## naquite (iron monosilicide), under biaxial strain of -1.5% in the (110) plane
GGA-PBEsol results
E_strain: 8.014 meV atom⁻¹
direction-averaged in-plane stress σ_ip (positive for tension): -8.071 GPa

## MnNi9Ge2 (space group P4/mmm, No. 123)
r²SCAN results
EFG V_zz (Mn): 0.48 ×10²¹ V/m²
(V_xx − V_yy)/V_zz at the Mn site: 0.00
Mn quadrupolar coupling magnitude: 3.80 MHz
max. NQR freq. (Mn): 1.14 MHz

## BaPt4 (space group R-3m)
revTPSS results
density ρ: 15.82 g cm⁻³
density of states at the Fermi level: 0.53 per eV per atom

## C10H5ClO3 (space group P-1, No. 2)
HSE results
calculated E_g (direct): 3.69 eV
calculated electronic band gap E_g with SOC included: 3.65 eV

## Ra2CaBi2 (space group Cc, No. 9), Sr-on-Ra substitution (Sr_Ra) (5-fold site), sublattice concentration 1/12
LC-ωPBE results
calculated widest DOS gap near the Fermi level E_F: 5.008 eV
calculated HOMO-LUMO energy gap ΔE_HL: 5.008 eV

## SnTa3S8 (space group P6_3mc, No. 186)
r²SCAN results
unscreened Drude ħω_p: 2.20 eV
minimum unscreened plasma energy over polarizations: 0.93 eV
lowest plasmon energy: 20.21 eV
solar-weighted absorptance of an optically thick sample: 62 %
daylight transmission at 10 nm thickness: 47 %
energy width ΔE of the hyperbolic window: 0.07 eV

## Ru4CoIr7 (space group C2), -3.6% uniaxial strain along [010]
r²SCAN results
density of electronic states g(E) within roughly 0.4 eV on either side of the Fermi level: 0.936 states/eV per atom
E_strain: 37.14 meV atom⁻¹
applied uniaxial stress (σ > 0 for tension): -25.27 GPa

## Li3UN3 (space group Pm-3m, No. 221)
r2SCAN+SOC results
valence-band split-off energy: 0.009 eV
valence-band spin splitting: 0.00 meV
spin-splitting parameter α of the valence band: 0.00 eV Å
spin-splitting energy ΔE (CB): 0.00 meV
conduction band spin splitting parameter α_c: 0.00 eV Å

## SrBi2O6 (space group P-31m, No. 162)
HSE results
smallest vertical energy difference, up to 5 eV, between the electron band and the next band near the conduction band edge in HSE06: 2.43 eV

## Zr4TcZn3 (space group P4/mmm, No. 123)
r²SCAN results
Zr 4d PDOS at E_F (states/eV/Zr atom): 0.60
Tc 4d PDOS at E_F (states/eV/Tc atom): 0.29
Zn 3d PDOS at E_F (states/eV/Zn atom): 0.010

## ZrMo2S8 (space group P-3m1, No. 164)
r²SCAN results
m_e*: 0.71 m_e

## Nb2GaAl3 (space group R-3m), at 3 GPa
r2SCAN+SOC results
volume: 15.3 Å³ per atom

## Rh3Zn2Sn (space group P-3m1, No. 164), 119Sn Mössbauer resonance
r²SCAN results
δ(Sn) relative to CaSnO3 or SnO2: 1.28 mm/s
quadrupole splitting ΔE_Q of Sn: -0.07 mm/s
EFG V_zz (Sn): 0.80 ×10²¹ V/m²
(V_xx − V_yy)/V_zz at the Sn site: 0.00

## InS(100) (Pnnm) grown on CuInS2(110) (I-42d)
r2SCAN+rVV10 with HSE06 band edges results
valence band offset of InS with respect to CuInS2: -1.06 eV
conduction band offset of InS with respect to CuInS2: -0.358 eV

## Dy4MgRh (space group F-43m, No. 216), (111) face, terminated by 3 Dy over Mg
r²SCAN results
vacuum work function: 2.93 eV

## YCuP2 (space group P4/nmm, No. 129)
r²SCAN results
remark: In frozen waves, with the same functional and other k-points, the mode nearest to the one at 170i cm⁻¹ lies at 191i, so that frequency is doubtful
percentage lattice strain Δa/a at 1% volume dilatation: 0.32
relative change in cell parameter c (%) for a relative volume change of 1%: 0.36

## Rb3Ti3O(PO4)3(P2O7) (space group Pca2_1, No. 29)
HSE06+D3 results
heat of formation: -2.70 eV/atom

## InAlSe2 (space group I4/mcm), (100) surface, 12.2 Å film
r²SCAN results
surface energy γ: 0.16 J/m2

## SrZn(OH)4·H2O (space group P-1), holes
HSE06+SOC results
remark: The holes are so heavy that they may hop rather than move in bands, which the calculation assumes
maximum PF/τ at 300 K: 14 ×10¹⁰ W/(m K² s)
maximum PF/τ at 600 K: 17 ×10¹⁰ W/(m K² s)
maximum PF/τ at 900 K: 16 ×10¹⁰ W/(m K² s)

## Li3SrMnN3 (space group R-3)
r²SCAN results
high-frequency edge of the phonon DOS: 813 1/cm
maximum longitudinal phonon frequency at the Gamma point: 813 1/cm
mean vibrational frequency: 383 1/cm
first-moment Debye temperature: 736 K
maximum phonon gap width Δω_max: 131 1/cm
ZPE: 71.3 meV atom⁻¹

## ZrRh2Au (space group P4/mmm, No. 123), lattice fixed to that of ZrRh2Cu
GGA-PBEsol results
density of electronic states g(E) within roughly 0.2 eV on either side of the Fermi level: 0.710 states/eV per atom
mean magnitude of the group velocity on the Fermi surface: 3.591 10⁵ m/s

## Co3Ni5 (space group P2/m)
HSE results
remark: doubtful: the cell isn't fully relaxed
calculated band gap E_g: 0.00 eV

## SrCa8Sb6 (space group R-3, No. 148)
HSE results
calculated E_g (direct): 2.01 eV
calculated electronic band gap E_g with SOC included: 1.47 eV
calculated direct gap E_g,dir with spin-orbit coupling included: 1.95 eV

## Ti2RhAu (space group P4/mmm)
r²SCAN results
mean-field transition temperature T_MF: 339 K
magnon energy bandwidth: 519 meV

## Sn4GeTe5 (space group I4)
r2SCAN+rVV10 results
electron effective mass in the ab plane: 0.15 m_e
electron m* (∥ c): 0.45 m_e

## SrMgSi (space group Pnma, No. 62), Li-on-Sr substitution (Li_Sr), in the growth environment that most promotes this defect
r2SCAN with HSE06 band edges results
ΔH_f (E_F = E_VBM + E_g/2): 0.58 eV

## MnFe6Ge (space group P-6m2, No. 187), under uniaxial strain of +2.4% in the [11-20] direction
GGA-PBEsol results
remark: doubtful
magnetization M: 0.78 Bohr magnetons per atom

## CuGe2Sb3 (space group Cm)
r2SCAN+SOC results
density of electronic states g(E) within roughly 0.4 eV on either side of the Fermi level: 0.163 states/eV per atom

## yttrium metaphosphate (space group P2_1/m, No. 11), (001) face, terminated by YO over O and 2 O
r²SCAN results
displacement of surface oxygen atoms away from the middle of the slab: -0.08 Å
displacement of surface yttrium atoms away from the middle of the slab: -0.32 Å

## Ti4ZnSiN2 (space group P-6m2, No. 187)
r²SCAN results
EFG V_zz (Zn): -9.26 ×10²¹ V/m²
(V_xx − V_yy)/V_zz at the Zn site: 0.00
Zn quadrupolar coupling magnitude: 27.3 MHz
max. NQR freq. (Zn): 8.20 MHz
EFG V_zz (Si): -7.88 ×10²¹ V/m²
(V_xx − V_yy)/V_zz at the Si site: 0.00

## BiMgO2F (space group P4mm, No. 99)
r2SCAN+rVV10 results
one-dimensional r.m.s. amplitude of vibration of bismuth atoms at 298 K: 0.082 Å
one-dimensional r.m.s. amplitude of vibration of magnesium atoms at 298 K: 0.084 Å
one-dimensional r.m.s. amplitude of vibration of oxygen atoms at 298 K: 0.090 Å
one-dimensional r.m.s. amplitude of vibration of fluorine atoms at 298 K: 0.135 Å

## zinc oxide (space group P6_3mc, No. 186), +1% (11-20) biaxial strain, out-of-plane dimension fixed
Tersoff (force field) results
min. optical phonon freq. at Γ (imag. as negative): 31.92 1/cm